Cs3GdP2O8 [No. 4] by hybrid DFT (HSE06) -> computed least direct gap 6.18 eV
Ca2Pd4GeAs3 [P-4m2] by DFT (r2SCAN) -> colour CIELAB (L*) 80, colour CIELAB (a*) -1, colour CIELAB (b*) 28, colour CIELAB (C*) 28